DFT results

Compound; Symmetry; Case; Theory; Remark; Result
Fe2OsO6; P42/mnm; -; r2SCAN+U; -; states at Fermi level 0.134 per eV per atom
Al1 Ba1 In1 Si1; Cm, monoclinic; -; DFT (r2SCAN); -; volume 27 Å³ per atom
MgY2S3; I4/mmm; (100) surface, 7.6 Å film; HSE03; doubtful: it includes the strain energy of another functional's geometry; surface energy 1.0 J/m²
Nb1 Ni1 Pt1 Ta1; P4mm, tetragonal; -; DFT (r2SCAN); -; mean interband ε2 from 800 to 2500 nm 33
LiCrSi₂O₆ pyroxene; P2₁/c, monoclinic; (110) facet, terminated by 2 O over 2 Cr; r2SCAN+U; -; outer atoms move out from slab middle (O) 0.07 Å
Ir1 Nb1 Sr1; P4/nmm, tetragonal; -; DFT (r2SCAN); -; "reflectance (450 nm) 36 %; reflectance (550 nm) 36 %; reflectance (633 nm) 42 %; reflectance (650 nm) 42 %"
CsNb(PO4)2; C2/m; -; hybrid DFT (HSE06); -; "computed least direct gap 4.35 eV; computed band gap with spin-orbit coupling 4.25 eV"
MoAl₅/4H-SiC(0001) interface; -; -; DFT (r2SCAN); -; interface energy 1.71 J/m²